Formula  Symmetry  Theory  Remark  E$_{mix}$ (ref. BaO and BaSe, both Fm$\bar{3}$m) [meV/atom]
Ba$_4$Se$_3$O  Pm$\bar{3}$m  GGA-PBE  doubtful: the cell and its end members may not have kept one structure  187.9